Simulation summary

crystal; symmetry; method; r2SCAN gap with the coupling [eV]
BiCdS2Cl; Pnma, orthorhombic; r2SCAN with spin–orbit coupling; 1.80
C22H18; P-1, triclinic; r2SCAN with spin–orbit coupling; 3.71